crystal; symmetry; system; functional; result
TlAgPbAs2S5; P-1; Fe on As's site; r2SCAN+rVV10, against HSE06's band edges; "position of the defect's donor level below E_CBM 1.66 eV; acceptor transition level relative to the valence band maximum 1.47 eV; ionization energy of the deepest defect level, measured from the nearer band edge 0.65 eV"
orthorhombic PbSnS2; Pmc2_1; -; r2SCAN shifted to the HSE06 gap+SOC; "RI at 589 nm (along a) 4.50; RI at 589 nm (along b) 4.22; refractive index nc at 589 nm 4.41"
LaOCl on BiITe; -; -; HSE06 with r2SCAN's spin-orbit shift; calculated energy gap of LaOCl 5.90 eV
monoclinic Ba4CmIr3O12; C2/m; -; r²SCAN; ΔEf with SOC -2.203 eV per atom